Computed values

r2SCAN+rVV10 shifted to the HSE06 gap run on Ga2Te2BrCl (Cm, monoclinic) finished: refractive index in the long-wavelength limit = 2.36, clamped-ion dielectric permittivity ε(∞) = 5.57, index of refraction at 589 nm = 2.55, birefringence Δn at long wavelengths = 0.245, double refraction for 589 nm light = 0.423, direct absorption edge (α = 1 μm⁻¹) = 2.46 eV
r2SCAN+rVV10 shifted to the HSE06 gap run on YInI4 (C2/m, monoclinic) finished: refractive index in the long-wavelength limit = 2.23, clamped-ion dielectric permittivity ε(∞) = 4.98, index of refraction at 589 nm = 2.41, birefringence Δn at long wavelengths = 0.206, double refraction for 589 nm light = 0.324, direct absorption edge (α = 1 μm⁻¹) = 2.68 eV
r2SCAN shifted to the HSE06 gap run on Y2Cu2O5 (C2/m, monoclinic) finished: refractive index in the long-wavelength limit = 2.27, clamped-ion dielectric permittivity ε(∞) = 5.18, index of refraction at 589 nm = 2.44, birefringence Δn at long wavelengths = 0.701, double refraction for 589 nm light = 0.956, ν_d = 8.7
r2SCAN+U shifted to the HSE06 gap run on V4O7F5 (P1, triclinic) finished: refractive index in the long-wavelength limit = 2.12, clamped-ion dielectric permittivity ε(∞) = 4.48, index of refraction at 589 nm = 2.23, birefringence Δn at long wavelengths = 0.394, double refraction for 589 nm light = 0.470, direct absorption edge (α = 1 μm⁻¹) = 2.55 eV